DFT results

Compound, Symmetry, Theory, Magnetic moment per formula unit [μB]
Sc3YO6, #146, r²SCAN, 0.00
ReCr2O6, #136, r²SCAN+U, 7.00